Computed values

Calculations on Ru₃MnTi₄ in P4/mmm with r2SCAN yield a magnetic transition temperature (MFA) of 1540 K and a Weiss temperature of 1530 K.
Calculations on NiCu3In2 in P-3m1 (+1.2% biaxial strain in the (10-10) plane) with MACE-MPA-0 (machine-learned potential) yield a lowest zone-center optical phonon frequency (negative if imaginary) of 70.26 cm-1.
With r2SCAN, we obtain for the Cu_Pt + Pt_Cu antisite pair in PtCu₂Y₂Ba₃O₁₀ in C2/m (charge: 0) a formation energy of a close antisite pair of 1.22 eV.
Calculations on Ca7SnNb16O32 in Cm with r2SCANh yield a V/N of 12.6 Å3/atom.
Calculations on BeO (101̄0) with a CdP₂ (100) overlayer with r2SCAN+rVV10 yield a separation work of 0.43 J/m2, a shortest nearest-neighbour distance across the interface of 2.50 Å and an interfacial dipole of 0.14 eV.
Calculations on PdSbO₄ in P2₁/c with r2SCAN yield a bulk modulus K of 186 GPa.
With r2SCAN+rVV10, we obtain for InMgF₃ in C2/m a vibrational free energy at 50 K of 45 meV/atom, a vibrational free energy at 100 K of 41 meV/atom, a vibrational free energy at 200 K of 24 meV/atom, a vibrational free energy at 298 K of -2 meV/atom, a vibrational free energy at 600 K of -122 meV/atom and a vibrational free energy at 1000 K of -339 meV/atom.
Calculations on ilmenite-type zinc metasilicate (uniaxial strain ε = -2.25% along [11̄00]) with HSE06 (remark: without LO-TO splitting) yield a highest optical phonon frequency at Γ of 821 cm-1.